DFT results

Crystal; Symmetry; Method; Result
Li2ZnSnSe2Te2; C2; GGA-PBEsol; "unit cell volume (Z = 2) 430.7 Å³; volume per atom 26.92 Å³"
MgLu3O (magnesium lutetium oxide); Pmmm; rMS-RPBEl; "unit cell volume 108.2 Å³; number of atoms in the cell 5; volume per atom 21.64 Å³"
KInP (potassium indium phosphide); C2/m; r²SCAN+rVV10; unit cell volume (12 atoms) 343.4 Å³
CaPt2B2 (calcium platinum boride); C2/m; GGA-PBEsol; "unit cell volume 168.4 Å³; number of atoms in the cell 10"